Simulation summary

Formula; Symmetry; Theory; Maximum ρλ over the transport axes [×10⁻¹⁶ Ω m²]; Degree of spin polarization of the current [%]
Ga2Ir2CoMnTi2; P-4m2, tetragonal; r²SCAN; 29.3; 53